We ran DFT-r2SCAN on AcHSe (P6_3/mmc) and found that its actinium electric field gradient (Vzz) is 18.3 ×10²¹ V/m², its electric field gradient asymmetry η at the actinium nucleus is 0.00, its hydrogen electric field gradient (Vzz) is -0.34 ×10²¹ V/m², its electric field gradient asymmetry η at the hydrogen nucleus is 0.00, its magnitude of the H quadrupole coupling constant is 0.024 MHz and its position of the highest-frequency peak in the hydrogen NQR spectrum is 0.018 MHz. When Cr2Ni9Pd (P4/mmm) is calculated with DFT-r2SCAN, the chromium electric field gradient (Vzz) is 0.15 ×10²¹ V/m², the electric field gradient asymmetry η at the chromium nucleus is 0.00, the magnitude of the Cr quadrupole coupling constant is 0.531 MHz, the position of the highest-frequency peak in the chromium NQR spectrum is 0.266 MHz, the palladium electric field gradient (Vzz) is -0.51 ×10²¹ V/m² and the electric field gradient asymmetry η at the palladium nucleus is 0.00. When ZnCrAs2O7 (P21/c) is calculated with r²SCAN+U, the zinc electric field gradient (Vzz) is 3.47 ×10²¹ V/m², the electric field gradient asymmetry η at the zinc nucleus is 0.14, the magnitude of the Zn quadrupole coupling constant is 10.2 MHz, the position of the highest-frequency peak in the zinc NQR spectrum is 3.06 MHz, the chromium electric field gradient (Vzz) is -3.22 ×10²¹ V/m² and the electric field gradient asymmetry η at the chromium nucleus is 0.81. When LiTlNd2Mo4O16 (C2/c) is calculated with DFT-r2SCAN, the lithium electric field gradient (Vzz) is 0.156 ×10²¹ V/m², the electric field gradient asymmetry η at the lithium nucleus is 0.34, the magnitude of the Li quadrupole coupling constant is 0.151 MHz, the position of the highest-frequency peak in the lithium NQR spectrum is 0.077 MHz, the thallium electric field gradient (Vzz) is -10.7 ×10²¹ V/m² and the electric field gradient asymmetry η at the thallium nucleus is 0.68. We ran DFT-r2SCAN on Rb4KF5 (I4/m) and found that its rubidium electric field gradient (Vzz) is 1.40 ×10²¹ V/m², its electric field gradient asymmetry η at the rubidium nucleus is 0.40, its magnitude of the Rb quadrupole coupling constant is 4.52 MHz, its position of the highest-frequency peak in the rubidium NQR spectrum is 2.32 MHz, its potassium electric field gradient (Vzz) is 0.98 ×10²¹ V/m² and its electric field gradient asymmetry η at the potassium nucleus is 0.00. When Ba2BiO4 (I4/mmm) is calculated with DFT-r2SCAN, the barium electric field gradient (Vzz) is -9.41 ×10²¹ V/m², the electric field gradient asymmetry η at the barium nucleus is 0.00, the magnitude of the Ba quadrupole coupling constant is 53.7 MHz, the position of the highest-frequency peak in the barium NQR spectrum is 26.8 MHz, the bismuth electric field gradient (Vzz) is -11.0 ×10²¹ V/m² and the electric field gradient asymmetry η at the bismuth nucleus is 0.00. We ran r²SCAN+rVV10 on YInGa2Br6 (R3) and found that its yttrium electric field gradient (Vzz) is -0.25 ×10²¹ V/m², its electric field gradient asymmetry η at the yttrium nucleus is 0.00, its indium electric field gradient (Vzz) is 2.06 ×10²¹ V/m², its electric field gradient asymmetry η at the indium nucleus is 0.00, its magnitude of the In quadrupole coupling constant is 38.4 MHz and its position of the highest-frequency peak in the indium NQR spectrum is 6.40 MHz. We ran DFT-r2SCAN on Sr2MgAg2 (C2/c) and found that its strontium electric field gradient (Vzz) is -2.34 ×10²¹ V/m², its electric field gradient asymmetry η at the strontium nucleus is 0.94, its magnitude of the Sr quadrupole coupling constant is 17.3 MHz, its position of the highest-frequency peak in the strontium NQR spectrum is 2.66 MHz, its magnesium electric field gradient (Vzz) is -0.63 ×10²¹ V/m² and its electric field gradient asymmetry η at the magnesium nucleus is 0.54.